* orthorhombic CeS3 (Cmcm): HSE06 calculated least direct gap 1.55 eV, calculated band gap with spin-orbit coupling 1.33 eV, calculated least direct gap with spin-orbit coupling 1.47 eV
* largely disordered CaNb on amorphous HfO2: r²SCAN (remark: a learned potential made the glass; this method failed its lab check) effective work function 3.333 eV
* monoclinic zinc metaarsenite (ZnAs2O4) (P21/c), at 300 K: r²SCAN+rVV10 lattice thermal conductivity within one 100 nm grain (a) 3.4 W/(m K), lattice thermal conductivity within one 100 nm grain (b) 3.0 W/(m K), lattice thermal conductivity within one 100 nm grain (c) 1.1 W/(m K)
* hexagonal AgLa3SiSe7 (P63), point defect Al_Si: HSE06 (remark: further charges may be stable) transition level above valence band (+1/-1) 0.17 eV, transition level below conduction band (+1/-1) 2.19 eV
* tetragonal Be3Hg2S4Se (I-4m2): PBEsol lowest optical phonon at the zone centre (negative if imaginary) 25.90 cm⁻¹, mean electronic relative permittivity 7.428, long-wavelength refractive index (mean over directions) 2.725
* orthorhombic Si2Se (Cmcm): r²SCAN with spin–orbit coupling (remark: The undoped crystal's own electrons and holes change the coefficient by 10 μV/K or more up to 10¹⁹ per cm³ at 300 K, up to 10²⁰ at 600 K and up to 10²⁰ at 900 K, and the second set's often at heavier doping and lower temperature too. Those values, of which some even have their sign reversed, hang on the gap, and on giving electrons and holes the same relaxation time. r2SCAN usually makes a gap too narrow. HSE06 gives these bands a gap of 0.50 eV) undoped conductivity over relaxation time (c, 300 K) 0.23 ×10¹⁸ per Ω m s, undoped conductivity over relaxation time (c, 600 K) 1.1 ×10¹⁸ per Ω m s, undoped conductivity over relaxation time (c, 900 K) 2.1 ×10¹⁸ per Ω m s
* monoclinic NdCeNa2Se4 (P2/m): r²SCAN+rVV10 nearest neighbours (Nd–Se) 2.96 Å, nearest neighbours (Ce–Se) 2.97 Å, nearest neighbours (Na–Se) 3.04 Å
* TlCuPS3 (P21/c): r²SCAN mean Bader charge (Tl) 0.66 e, mean Bader charge (Cu) 0.47 e, mean Bader charge (P) 1.18 e, mean Bader charge (S) -0.77 e
* rhombohedral IrNi3Ta2 (R-3m), on the lattice of Ta2CoNi3: PBEsol lowest optical phonon at the zone centre (negative if imaginary) -54.26 cm⁻¹
* Ta2Mn3Ni (R-3m): r²SCAN field gradient Vzz (Ta) -5.57 ×10²¹ V/m², field gradient's asymmetry (Ta) 0.98, quadrupole coupling size (Ta) 427 MHz, highest NQR line (Ta) 81.9 MHz, field gradient Vzz (Mn) -2.03 ×10²¹ V/m², field gradient's asymmetry (Mn) 0.45
* monoclinic sulphur (S) (C2/c), at 6 GPa: rev-vdW-DF2 calculated smallest direct gap 0.850 eV
* tetragonal ordered Mg0.5Cd0.5Te (P-4m2): r²SCAN+rVV10 formation energy -0.77 eV/atom
* monoclinic TiInCoSe3 (P21/m): r²SCAN distance to the next valence band of its spin 0.03 eV
* monoclinic ordered MgSiP0.5Sb0.5As (C2), +3% biaxial strain in the (001) plane: r²SCAN (remark: without LO-TO splitting) highest zone-center phonon frequency 417 cm-1
* monoclinic Zn4Au2Sr3 (C2/m): r²SCAN permittivity at 633 nm (ε1) -11, permittivity at 633 nm (ε2) 11
* Sr3Sc2O6 (I4/mmm), N on O's site, site 4e at 0 0 0.3: r²SCAN with HSE06 band edges (remark: further charges may be stable) emission width at 300 K (electron capture at charge 0) 0.64 eV
* tetragonal Cr8Fe3MgO16 (P-4m2), at 600 K: r²SCAN+U lattice thermal conductivity within one 100 nm grain (a) 5.0 W/(m K), lattice thermal conductivity within one 100 nm grain (b) 5.0 W/(m K), lattice thermal conductivity within one 100 nm grain (c) 4.9 W/(m K)
* hexagonal PbAl2Fe3 (P-6m2): r²SCAN volume 16.4 Å³/atom
* NbO2 (P21/c), at 300 K: r²SCAN frequency below which heat is carried (50%) 88 cm-1, frequency below which heat is carried (90%) 251 cm-1
* ZrNbCN (Pmma): LDA density of states within about 0.2 eV of the Fermi level 0.245 states/eV per atom
* cubic CrKCs2Cl6 (Fm-3m): r²SCAN+U+rVV10 electrons per atom (filled shells, Cs 5p) 6.0, band centre from the valence band top (filled shells, Cs 5p) -5.99 eV, electrons per atom (filled shells, K 3p) 6.0, band centre from the valence band top (filled shells, K 3p) -11.26 eV, electrons per atom (filled shells, Cr 3d) 4.4, band centre from the valence band top (filled shells, Cr 3d) -1.70 eV
* trigonal ordered CuIn0.5Ga0.5O2 (P-3m1): r²SCAN mean phonon frequency (Cu) 160 cm-1, mean phonon frequency (In) 189 cm-1, mean phonon frequency (Ga) 205 cm-1, mean phonon frequency (O) 469 cm-1
* Na2TlNbSe4 (Fmm2): r²SCAN with spin–orbit coupling valence split off energy 0.21 eV, valence spin splitting 11 meV, valence spin splitting coefficient α 0.21 eV Å, conduction spin splitting 0.00 meV
* monoclinic GaIr2Mg3Ca2 (Cm): r²SCAN states at Fermi level with spin-orbit coupling 0.48 per eV per atom
* cubic Hf3SiO8 (P-43m): GW (G₀W₀@r²SCAN) calculated band gap 6.57 eV
* 27R-carborundum, +3% uniaxial strain along [1-100]: PBEsol lowest optical phonon at the zone centre (negative if imaginary) 96.79 cm⁻¹
* orthorhombic AuRb3Ge4 (Pmmn), at 300 K: r²SCAN frequency below which heat is carried (50%) 21 cm-1, frequency below which heat is carried (90%) 54 cm-1
* orthorhombic Sn2Cu2Ni3Co (Fmmm), at 1.5 GPa: SevenNet-0 (machine-learned potential) lowest optical phonon at the zone centre (negative if imaginary) 40.03 cm⁻¹
* antiperovskite CuCo3N: r²SCAN density of states within about 0.4 eV of the Fermi level 0.537 states/eV per atom, spin polarisation near the Fermi level -68.76 %, largest spin moment on one atom 1.647 μB
* tetragonal GeTiO3 (P4mm), at 4 GPa: r²SCAN calculated smallest direct gap 2.916 eV
* monoclinic PtSbSe4 (C2/m): r²SCAN+rVV10 permittivity at 633 nm (ε1) 17, permittivity at 633 nm (ε2) 12
* cubic Lu2Ti2O7 (110)/cubic AlP (110) stack: r²SCAN+rVV10 work of separation 0.62 J/m², shortest distance across 1.67 Å, interface dipole -0.47 eV